Fe3 S1 (P4/nmm, No. 129) / r2SCAN meta-GGA / unit cell volume 118.7 Å³ / number of formula units Z 2
ordered Sn0.5Si3.5C (Imm2, No. 44) / PET-OMat-S (machine-learned potential) / unit cell volume 317.1 Å³ / number of atoms in the cell 20 / volume per atom 15.86 Å³
N1 O2 Sr1 Ta1 (C2/m, No. 12) / r²SCAN+SOC / unit cell volume (Z = 8) 527.1 Å³
As2 Ca1 Cd1 Rb2 (P-4m2, No. 115) / PET-MAD-S 1.6 (machine-learned potential) / unit cell volume 189.9 Å³ / number of atoms in the cell 6
N2 Sc1 Y1 (P3m1, No. 156) / DFT (PBEsol) / unit cell volume (Z = 3) 152.5 Å³
Nb1 W2 (Cmmm, No. 65) / r2SCAN meta-GGA / unit cell volume 197.7 Å³ / number of atoms in the cell 12 / volume per atom 16.47 Å³
CsCl-type FeSi / DFT-LDA / unit cell volume (Z = 1) 20.07 Å³
O2 S2 Sb4 Se1 Te1 (Cm, No. 8) / BEEF-vdW / unit cell volume (20 atoms) 528.7 Å³